Calculations on the β-Al<sub>0.5</sub>In<sub>0.25</sub>Ga<sub>1.25</sub>O<sub>3</sub>/β-Ga<sub>1.5</sub>Al<sub>0.5</sub>O<sub>3</sub> heterojunction, pseudomorphic on β-Al<sub>0.5</sub>In<sub>0.25</sub>Ga<sub>1.25</sub>O<sub>3</sub>(001) with a dielectric-dependent hybrid + spin-orbit coupling yield an electron barrier from the first layer into the second of 0.177 eV, a computed first layer's gap of 5.11 eV and a computed second layer's gap of 5.29 eV. With HSE06 + spin-orbit coupling, we obtain for the cadmium selenide/Cd<sub>0.3125</sub>Mg<sub>0.6875</sub>Se<sub>0.5</sub>Te<sub>0.5</sub> heterojunction, pseudomorphic on Cd<sub>0.3125</sub>Mg<sub>0.6875</sub>Se<sub>0.5</sub>Te<sub>0.5</sub>(001) an electron barrier from the first layer into the second of 1.02 eV, a hole barrier from the first layer into the second of -0.0332 eV, a computed first layer's gap of 1.30 eV and a computed second layer's gap of 2.29 eV. Calculations on the Al<sub>0.8125</sub>In<sub>0.1875</sub>N/gallium nitride heterojunction, pseudomorphic on GaN(10−10) with HSE06 + spin-orbit coupling yield an electron barrier from the first layer into the second of -0.217 eV, a computed first layer's gap of 3.59 eV and a computed second layer's gap of 3.22 eV. Calculations on In0.8125Ga0.1875P/Al0.1875Ga0.8125As0.25P0.75 on GaAs(110) with HSE06 + spin-orbit coupling yield an electron barrier from the first layer into the second of 0.244 eV, a hole barrier from the first layer into the second of 0.040 eV, a computed first layer's gap of 1.564 eV and a computed second layer's gap of 1.849 eV. Calculations on the GaSb<sub>0.1875</sub>As<sub>0.8125</sub>/Al<sub>0.6875</sub>In<sub>0.3125</sub>As heterojunction, pseudomorphic on GaAs(001) with HSE06 + spin-orbit coupling yield an electron barrier from the first layer into the second of 0.207 eV, a hole barrier from the first layer into the second of 0.558 eV, a computed first layer's gap of 0.989 eV and a computed second layer's gap of 1.754 eV. Calculations on the gallium arsenide/In<sub>0.1875</sub>Ga<sub>0.8125</sub>As<sub>0.9375</sub>P<sub>0.0625</sub> heterojunction, pseudomorphic on GaAs(110) with HSE06 + spin-orbit coupling yield an electron barrier from the first layer into the second of -0.108 eV, a hole barrier from the first layer into the second of -0.063 eV, a computed first layer's gap of 1.304 eV and a computed second layer's gap of 1.133 eV. Calculations on the Hg<sub>0.1875</sub>Mg<sub>0.8125</sub>S<sub>0.9375</sub>Se<sub>0.0625</sub>/magnesium sulfide heterojunction, pseudomorphic on GaAs(001) with HSE06 + spin-orbit coupling yield an electron barrier from the first layer into the second of 0.860 eV, a hole barrier from the first layer into the second of 0.609 eV, a computed first layer's gap of 3.065 eV and a computed second layer's gap of 4.534 eV. Calculations on the lead hafnate/LaLu<sub>0.75</sub>Sc<sub>0.25</sub>O<sub>3</sub> heterojunction, pseudomorphic on La<sub>0.5</sub>Y<sub>0.5</sub>In<sub>0.75</sub>Lu<sub>0.25</sub>O<sub>3</sub>(001) with a dielectric-dependent hybrid + spin-orbit coupling (remark: this method failed a lab check: barrier for electrons) yield an electron barrier from the first layer into the second of 2.376 eV. Calculations on the InSb0.4375As0.5625/aluminum antimonide heterojunction, pseudomorphic on InSb0.4375As0.5625(001) with HSE06 + spin-orbit coupling (remark: a layer has next to no gap) yield an electron barrier from the first layer into the second of 1.178 eV, a hole barrier from the first layer into the second of 0.117 eV, a computed first layer's gap of 0.028 eV and a computed second layer's gap of 1.323 eV. With HSE06 + spin-orbit coupling, we obtain for the Cd<sub>0.8125</sub>Mg<sub>0.1875</sub>Se<sub>0.375</sub>Te<sub>0.625</sub>/cadmium telluride heterojunction, pseudomorphic on CdTe(001) an electron barrier from the first layer into the second of 0.116 eV, a hole barrier from the first layer into the second of -0.192 eV, a computed first layer's gap of 1.342 eV and a computed second layer's gap of 1.266 eV. Calculations on the silver antimonate/La<sub>0.5</sub>Y<sub>0.5</sub>Al<sub>0.5</sub>Sc<sub>0.5</sub>O<sub>3</sub> heterojunction, pseudomorphic on La<sub>0.5</sub>Y<sub>0.5</sub>Al<sub>0.5</sub>Sc<sub>0.5</sub>O<sub>3</sub>(001) with a dielectric-dependent hybrid + spin-orbit coupling (remark: this method failed a lab check: barrier for electrons) yield an electron barrier from the first layer into the second of 4.863 eV. Calculations on GaAs0.25Sb0.75/In0.9375Ga0.0625As on GaSb(001) with HSE06 + spin-orbit coupling yield an electron barrier from the first layer into the second of -0.583 eV, a hole barrier from the first layer into the second of 0.499 eV, a computed first layer's gap of 0.325 eV and a computed second layer's gap of 0.241 eV. Calculations on GaSb/In0.5625Al0.0625Ga0.375As0.5Sb0.5 on GaSb(001) with HSE06 + spin-orbit coupling yield an electron barrier from the first layer into the second of -0.452 eV, a hole barrier from the first layer into the second of 0.238 eV, a computed first layer's gap of 0.589 eV and a computed second layer's gap of 0.375 eV. Calculations on the aluminum antimonide/Ga<sub>0.6875</sub>Al<sub>0.3125</sub>Sb heterojunction, pseudomorphic on GaSb(001) with HSE06 + spin-orbit coupling yield an electron barrier from the first layer into the second of -0.163 eV, a hole barrier from the first layer into the second of -0.309 eV, a computed first layer's gap of 1.456 eV and a computed second layer's gap of 0.984 eV. With a dielectric-dependent hybrid + spin-orbit coupling, we obtain for the Pb<sub>0.5</sub>Ca<sub>0.5</sub>TiO<sub>3</sub>/BaTi<sub>0.5</sub>Zr<sub>0.5</sub>O<sub>3</sub> heterojunction, pseudomorphic on CaHfO<sub>3</sub>(001) (remark: this method failed a lab check: barrier for electrons) an electron barrier from the first layer into the second of 0.445 eV. Calculations on the sodium antimonate/LaGa<sub>0.25</sub>Al<sub>0.75</sub>O<sub>3</sub> heterojunction, pseudomorphic on SrTiO<sub>3</sub>(001) with a dielectric-dependent hybrid + spin-orbit coupling (remark: this method failed a lab check: barrier for electrons) yield an electron barrier from the first layer into the second of 2.984 eV.